Computed values

Task: estimate the r2SCAN result for MnVTi in Imma, no. 74.
Answer: magnetization M 0.09 μB per atom

Q: What does HSE06 give for CoW<sub>2</sub>Ta<sub>2</sub> in I4/mmm, no. 139 (remark: not the ground state)?
A: The magnetization M is 0.36 μB per atom.

Q: What does r2SCAN give for CrMoP<sub>4</sub> in Cm, no. 8?
A: The magnetization M is 0.00 μB per atom.

Task: estimate the rev-vdW-DF2 result for TaTe3 in Cmcm.
Answer: magnetization M 0.00 μB per atom

Task: estimate the r2SCAN result for Ru<sub>2</sub>TaZrBa<sub>4</sub>O<sub>12</sub> in R-3m, no. 166 (-0.5% isotropic strain within the (0001) plane).
Answer: magnetization M 0.15 μB per atom

Q: What does r2SCAN give for orthorhombic NiSe<sub>2</sub>?
A: The magnetization M is 0.00 μB per atom.

Task: estimate the r2SCAN result for Pt<sub>2</sub>Ca<sub>6</sub>N in P2<sub>1</sub>/c, no. 14.
Answer: magnetization M 0.00 μB per atom

Task: estimate the r2SCAN result for Y<sub>3</sub>AsN<sub>4</sub> in I-43m, no. 217.
Answer: magnetization M 0.00 μB per atom

Q: What does r²SCAN+rVV10 give for TcNaCsCl<sub>6</sub> in P-31c, no. 163?
A: The magnetization M is 0.00 μB per atom.

Q: What does r2SCAN give for ZnNbF6 in P42/m (remark: the magnetic order is undecided)?
A: The magnetization M is 0.12 μB per atom.

Q: What does r²SCAN+rVV10 give for Zr<sub>2</sub>VS<sub>3</sub>Se<sub>3</sub> in P3m1, no. 156?
A: The magnetization M is 0.11 μB per atom.

Q: What does PBEsol give for Rb2PuO2Cl4 in C2/m (+2.4% biaxial strain in the (001) plane)?
A: The magnetization M is 0.22 μB per atom.

Task: estimate the r2SCAN result for B2 ThSb (remark: the magnetic order is undecided).
Answer: magnetization M 0.35 μB per atom

Q: What does r2SCAN give for Cr<sub>3</sub>Cu<sub>2</sub>GeS<sub>8</sub> in R-3m, no. 166?
A: The magnetization M is 0.00 μB per atom.

Q: What does r²SCAN+U give for K<sub>3</sub>FeP<sub>2</sub>O<sub>8</sub> in P-3m1, no. 164?
A: The magnetization M is 0.00 μB per atom.

Q: What does r2SCAN give for MoLaSr in I4/mmm, no. 139?
A: The magnetization M is 0.06 μB per atom.

Q: What does r²SCAN+U give for WCoSr<sub>2</sub>O<sub>6</sub> in C2/m, no. 12?
A: The magnetization M is 0.00 μB per atom.

Q: What does r²SCAN+rVV10 give for ordered AcAs<sub>0.25</sub>P<sub>0.75</sub> in Pm-3m, no. 221?
A: The magnetization M is 0.00 μB per atom.

Q: What does r²SCAN+rVV10 give for NiCo<sub>5</sub>Mn<sub>6</sub> in Immm, no. 71?
A: The magnetization M is 2.10 μB per atom.

Task: estimate the HSE06+D3 result for CsCl-type CoZr.
Answer: magnetization M 0.49 μB per atom

Q: What does r²SCAN+U give for Mo<sub>2</sub>Ca<sub>3</sub>O<sub>7</sub> in Cc, no. 9?
A: The magnetization M is 0.00 μB per atom.

Task: estimate the HSE06 result for BeCdTe<sub>2</sub> in Pna2<sub>1</sub>, no. 33.
Answer: magnetization M 0.00 μB per atom

Q: What does r2SCAN give for NiCu<sub>2</sub>Si in I-4m2, no. 119?
A: The magnetization M is 0.00 μB per atom.

Task: estimate the r²SCAN+rVV10 result for NpRbCl<sub>6</sub> in P-31c, no. 163.
Answer: magnetization M 0.00 μB per atom